1. Ba3Ga3Si2 (space group No. 63): DFT-r2SCAN nearest neighbours (Ga–Ga) 2.44 Å, nearest neighbours (Ga–Si) 2.51 Å, nearest neighbours (Ba–Ga) 3.36 Å, nearest neighbours (Ba–Si) 3.37 Å
2. Mo13Mn3 (space group No. 38): DFT-r2SCAN nearest neighbours (Mn–Mn) 2.68 Å, nearest neighbours (Mo–Mo) 2.68 Å
3. Sr2Mg5Ga3 (space group No. 36): DFT-r2SCAN nearest neighbours (Mg–Ga) 2.77 Å, nearest neighbours (Sr–Ga) 3.23 Å
4. KBa2P5O15 (space group No. 7): DFT-r2SCAN nearest neighbours (P–O) 1.48 Å, nearest neighbours (Ba–O) 2.64 Å, nearest neighbours (K–O) 2.71 Å
5. Rb2Sn4O7 (space group No. 2): DFT-r2SCAN nearest neighbours (Sn–O) 2.04 Å, nearest neighbours (Rb–O) 2.84 Å
6. PtZn2Al6 (space group Immm): DFT-r2SCAN nearest neighbours (Pt–Al) 2.53 Å, nearest neighbours (Zn–Al) 2.56 Å
7. CaCuPtO4 (space group No. 74): r2SCAN+U nearest neighbours (Cu–O) 2.01 Å, nearest neighbours (Pt–O) 2.02 Å, nearest neighbours (Ca–O) 2.19 Å
8. TbPdAs (space group No. 62): DFT-r2SCAN nearest neighbours (Pd–As) 2.62 Å, nearest neighbours (Tb–As) 2.92 Å
9. BiIr2O6 (space group No. 162): DFT-r2SCAN nearest neighbours (Ir–O) 1.98 Å, nearest neighbours (Bi–O) 2.36 Å
10. FeNi14As (space group No. 123): DFT-r2SCAN nearest neighbours (Ni–Ni) 2.46 Å, nearest neighbours (Fe–Ni) 2.48 Å, nearest neighbours (Ni–As) 2.49 Å
11. PdCuAg (space group I4mm): DFT-r2SCAN nearest neighbours (Pd–Cu) 2.57 Å, nearest neighbours (Cu–Ag) 2.66 Å
12. SrFePtO6 (space group No. 149): DFT-r2SCAN nearest neighbours (Fe–O) 1.84 Å, nearest neighbours (Pt–O) 1.96 Å, nearest neighbours (Sr–O) 2.51 Å
13. BaCaAg2In2 (space group No. 164): DFT-r2SCAN nearest neighbours (Ag–In) 2.85 Å, nearest neighbours (Ca–Ag) 3.23 Å, nearest neighbours (Ba–In) 3.76 Å
14. Sc11Ag4Al9 (space group No. 65): DFT-r2SCAN nearest neighbours (Sc–Ag) 2.77 Å, nearest neighbours (Al–Al) 2.83 Å, nearest neighbours (Ag–Al) 2.89 Å, nearest neighbours (Sc–Al) 2.93 Å
15. MoSe4Cl (space group No. 2): r2SCAN+rVV10 nearest neighbours (Se–Se) 2.31 Å, nearest neighbours (Mo–Se) 2.54 Å, nearest neighbours (Se–Cl) 2.58 Å
16. Ca8Ga2Al (space group No. 12): DFT-r2SCAN nearest neighbours (Ca–Ga) 3.05 Å, nearest neighbours (Ca–Al) 3.23 Å
17. Rb(O2)4 (space group No. 12): r2SCAN+rVV10 nearest neighbours (O–O) 1.22 Å, nearest neighbours (Rb–O) 2.94 Å
18. Ta5GaSi2 (space group No. 140): DFT-r2SCAN nearest neighbours (Si–Si) 2.41 Å, nearest neighbours (Ta–Si) 2.58 Å, nearest neighbours (Ta–Ga) 2.74 Å
19. U2NpN6 (space group No. 12): DFT-r2SCAN nearest neighbours (Np–N) 2.11 Å, nearest neighbours (U–N) 2.19 Å
20. Na2HPO4 (space group No. 14): DFT-r2SCAN nearest neighbours (H–O) 1.02 Å, nearest neighbours (P–O) 1.51 Å, nearest neighbours (Na–O) 2.28 Å
21. VMnRu4Si2 (space group No. 166): DFT-r2SCAN nearest neighbours (V–Ru) 2.50 Å, nearest neighbours (Ru–Si) 2.52 Å, nearest neighbours (Mn–Ru) 2.57 Å
22. NaCoRhF6 (space group No. 149): r2SCAN+U nearest neighbours (Rh–F) 1.99 Å, nearest neighbours (Co–F) 2.05 Å, nearest neighbours (Na–F) 2.30 Å
23. SrAg4Au2 (space group Cmmm): DFT-r2SCAN nearest neighbours (Au–Au) 2.71 Å, nearest neighbours (Ag–Au) 2.82 Å, nearest neighbours (Sr–Au) 3.24 Å
24. Sm3Co11B4 (space group No. 191): DFT-r2SCAN nearest neighbours (Co–B) 2.05 Å, nearest neighbours (Co–Co) 2.43 Å, nearest neighbours (Sm–Co) 2.90 Å
25. HfTi7N8 (space group No. 225): DFT-r2SCAN nearest neighbours (Ti–N) 2.10 Å, nearest neighbours (Hf–N) 2.17 Å
26. BaSrMnWO6 (space group F-43m): r2SCAN+U nearest neighbours (W–O) 1.92 Å, nearest neighbours (Mn–O) 2.15 Å, nearest neighbours (Ba–O) 2.88 Å, nearest neighbours (Sr–O) 2.88 Å
27. NiTeSe2 (space group No. 1): DFT-r2SCAN nearest neighbours (Se–Se) 2.35 Å, nearest neighbours (Ni–Se) 2.41 Å, nearest neighbours (Ni–Te) 2.55 Å
28. LaNi9Zn2 (space group No. 127): DFT-r2SCAN nearest neighbours (Ni–Ni) 2.32 Å, nearest neighbours (Ni–Zn) 2.63 Å, nearest neighbours (La–Ni) 2.98 Å
29. Ca4Al6O12S (space group I-43m): DFT-r2SCAN nearest neighbours (Al–O) 1.75 Å, nearest neighbours (Ca–O) 2.27 Å, nearest neighbours (Ca–S) 2.78 Å
30. Cu3O3F (space group No. 2): DFT-r2SCAN nearest neighbours (Cu–O) 1.82 Å, nearest neighbours (Cu–F) 1.94 Å
31. Li2Ag4InGa (space group P4/mmm): DFT-r2SCAN nearest neighbours (Ag–Ga) 2.72 Å, nearest neighbours (Li–Ag) 2.72 Å, nearest neighbours (Ag–In) 2.87 Å
32. MnInGaF6 (space group No. 149): r2SCAN+U nearest neighbours (Ga–F) 1.90 Å, nearest neighbours (Mn–F) 2.13 Å, nearest neighbours (In–F) 2.76 Å